Calculated properties

Compound	Space group	Functional	Result
PbZnSc4	P-6m2	PBE	unit cell volume 135.7 Å³; number of formula units Z 1; volume per atom 22.61 Å³
AgW2Ta	Fm-3m	EAM (force field)	unit cell volume 270.5 Å³; number of atoms in the cell 16